- ZrIBr (P2<sub>1</sub>/m, No. 11): r2SCAN+rVV10 unit cell volume 349.1 Å³, number of formula units Z 4
- TaTiRh<sub>2</sub>Cu<sub>8</sub> (P-4m2, No. 115): DFT-r2SCAN cell volume V 150.9 Å³, number of atoms in the cell 12, volume per atom 12.57 Å³